First-principles data

| Crystal | Space group | Functional | Cell volume V (24 atoms) [Å³] |
|---|---|---|---|
| hafnium germanate | I4₁/a, no. 88 | r²SCAN+SOC | 247.7 |